According to r2SCAN, Ra2CeIrO6 in #225 has a dNN(Ir–O) of 2.01 Å, a dNN(Ce–O) of 2.24 Å and a dNN(Ra–O) of 3.01 Å. At the r2SCAN+rVV10 level, Na4OAt2 in #139 shows a dNN(Na–O) of 2.25 Å and a dNN(Na–At) of 3.32 Å. According to r2SCAN+rVV10, C15H12ClNO5 in #2 has a dNN(H–O) of 1.01 Å, a dNN(C–H) of 1.08 Å, a dNN(C–O) of 1.22 Å, a dNN(O–N) of 1.22 Å, a first-neighbor distance r(C–C) of 1.38 Å and a dNN(C–Cl) of 1.72 Å. At the r2SCAN level, Cs2SrIrO6 in #225 shows a dNN(Ir–O) of 1.87 Å, a dNN(Sr–O) of 2.51 Å and a dNN(Cs–O) of 3.11 Å.